Computed values

According to DFT (LDA), CuGaNb4 (I422, No. 97) has a density of states within about 0.2 eV of the Fermi level of 0.840 states/eV per atom. At the DFT (LDA) level, TiAl3-type Pd3In (I4/mmm) (-2% biaxial strain in the (001) plane) shows a density of states within about 0.2 eV of the Fermi level of 0.540 states/eV per atom and a mean Fermi velocity of 5.197 10⁵ m/s. According to OFR2, BaLa2Mg3 (P4/mmm, No. 123) (-4.5% strain along the [110] axis, no transverse cell relaxation) has a density of states within about 0.2 eV of the Fermi level of 0.927 states/eV per atom, an energy relative to the unstrained cell of 14.86 meV/atom and a uniaxial stress, positive in tension of -3.078 GPa. According to DFT (LDA), the Co2NbSc (110) surface (P4/mmm, No. 123) (film 8.6 angstroms in thickness) has a density of states within about 0.2 eV of the Fermi level of 0.939 states/eV per atom and a largest spin moment on one atom of 0.000 μB. According to MS-PBEl, Ag4Cu5Ru (P3m1, No. 156) has a density of states within about 0.2 eV of the Fermi level of 0.439 states/eV per atom, a spin polarisation near the Fermi level of 7.09 % and a largest spin moment on one atom of 0.687 μB. According to DFT-r2SCAN, Ge2IrRhSr (I-4m2, No. 119) (under biaxial strain of +1.5% in the (110) plane, other dimensions fixed) has a density of states within about 0.2 eV of the Fermi level of 0.248 states/eV per atom, an energy relative to the unstrained cell of 5.429 meV/atom and a mean in-plane stress, positive in tension of 3.106 GPa. At the DFT-r2SCAN level, the NiRu4V3 (100) surface (I4/mmm, No. 139) (film 4.2 angstroms in thickness) shows a density of states within about 0.2 eV of the Fermi level of 1.336 states/eV per atom. According to vdW-DF-cx, the LaPt (110) surface (Fm-3m, No. 225) (film 12.6 angstroms in thickness) has a density of states within about 0.2 eV of the Fermi level of 0.577 states/eV per atom. According to r2SCAN+SOC, IrZr2 (I4/mcm, No. 140) has a density of states within about 0.2 eV of the Fermi level of 1.016 states/eV per atom. According to BEEF-vdW, In2Rh (P4/mmm, No. 123) (in the CoIn2 lattice) has a density of states within about 0.2 eV of the Fermi level of 0.471 states/eV per atom and a mean Fermi velocity of 7.439 10⁵ m/s. At the rev-vdW-DF2+SOC level, CoY (P63/mmc, No. 194) shows a density of states within about 0.2 eV of the Fermi level of 0.681 states/eV per atom, a largest spin moment on one atom of 0.784 μB and a largest orbital moment on one atom, in size of 0.025 μB. According to DFT (LDA), AlCo2Ge2 (P-3m1, No. 164) (under biaxial strain of +1% in the (0001) plane) has a density of states within about 0.2 eV of the Fermi level of 0.356 states/eV per atom, an energy relative to the unstrained cell of 2.291 meV/atom and a mean in-plane stress, positive in tension of 2.744 GPa. According to r2SCAN-L, CdScAu (P-62m) has a density of states within about 0.2 eV of the Fermi level of 0.755 states/eV per atom. At the MGGAC level, Zn2Cu (P4/nmm) (-3.6% biaxial strain in the (001) plane) shows a density of states within about 0.2 eV of the Fermi level of 0.207 states/eV per atom. According to DFT-r2SCAN, the Au5GaSr (100) surface (I-4m2, No. 119) (film 10.7 angstroms in thickness) has a density of states within about 0.2 eV of the Fermi level of 0.291 states/eV per atom. According to DFT-HSE06, SnTi3 (Pm-3m, No. 221) (under biaxial strain of +1.2% in the (110) plane) has a density of states within about 0.2 eV of the Fermi level of 0.848 states/eV per atom, a mean Fermi velocity of 2.246 10⁵ m/s, an energy relative to the unstrained cell of 4.264 meV/atom and a mean in-plane stress, positive in tension of 3.035 GPa. According to DFT-PBEsol, U2Ni2In (P4/mbm) (+0.8% biaxial strain in the (001) plane) has a density of states within about 0.2 eV of the Fermi level of 2.377 states/eV per atom, a spin polarisation near the Fermi level of 70.27 % and a largest spin moment on one atom of 1.019 μB. At the SOGGA level, NiPdSiSr (P-6m2, No. 187) shows a density of states within about 0.2 eV of the Fermi level of 0.550 states/eV per atom and an energy relative to the R3m structure of -1.35 meV/atom. At the OFR2 level, Ir3Co (I4/mmm) (+1% uniaxial strain along [001]) shows a density of states within about 0.2 eV of the Fermi level of 1.125 states/eV per atom, a mean Fermi velocity of 4.342 10⁵ m/s, a spin polarisation near the Fermi level of 2.00 % and a largest spin moment on one atom of 1.370 μB. At the DFT-PBEsol level, Al2In (Pmmn, No. 59) shows a density of states within about 0.2 eV of the Fermi level of 0.457 states/eV per atom, a Drude plasma energy (mean over directions) of 10.49 eV and a resistivity times mean free path, ρλ (mean over directions) of 6.389 10⁻¹⁶ Ω m². At the DFT-r2SCAN level, ordered Mg0.25Cd0.25Hg0.5S (P4mm, No. 99) shows a density of states within about 0.2 eV of the Fermi level of 0.184 states/eV per atom. At the DFT-r2SCAN level, CPb2Si (R3m, No. 160) (0.5 GPa) shows a density of states within about 0.2 eV of the Fermi level of 0.283 states/eV per atom. At the DFT-HSE06 level, the (101) surface of TaNbC2 (I41/amd) (4.0 Å film) shows a density of states within about 0.2 eV of the Fermi level of 0.236 states/eV per atom. According to MN15-L, AuPt3Sn4Sr2 (P-4m2, No. 115) (remark: doubtful) has a density of states within about 0.2 eV of the Fermi level of 0.403 states/eV per atom. At the BEEF-vdW level, CoIrTa (Cmcm, No. 63) (in the TaCoNi lattice) shows a density of states within about 0.2 eV of the Fermi level of 0.793 states/eV per atom. At the DFT-PBEsol level, A15 GeTa3 shows a density of states within about 0.2 eV of the Fermi level of 1.089 states/eV per atom. According to WC+SOC, IrMgZn2 (I4/mmm, No. 139) has a density of states within about 0.2 eV of the Fermi level of 0.364 states/eV per atom and a mean Fermi velocity of 6.457 10⁵ m/s. At the OFR2 level, 1T-S2Ta (P-3m1, No. 164) (ε_[11-20] = -2%, uniaxial) shows a density of states within about 0.2 eV of the Fermi level of 0.498 states/eV per atom and a mean Fermi velocity of 5.307 10⁵ m/s. At the DFT-HSE06 level, NbRu3 (I4/mmm, No. 139) (in the NbAl3 lattice) shows a density of states within about 0.2 eV of the Fermi level of 1.039 states/eV per atom and a mean Fermi velocity of 4.423 10⁵ m/s. According to DFT-r2SCAN, AgAlHg2O4 (I-42m, No. 121) has a density of states within about 0.2 eV of the Fermi level of 0.256 states/eV per atom. According to DFT-PBEsol, HfMoNiSi2 (I-4m2, No. 119) has a density of states within about 0.2 eV of the Fermi level of 0.712 states/eV per atom. According to DFT-PBEsol, Au4HfMn (C2/m, No. 12) has a density of states within about 0.2 eV of the Fermi level of 0.379 states/eV per atom, a spin polarisation near the Fermi level of 32.20 % and a largest spin moment on one atom of 4.018 μB.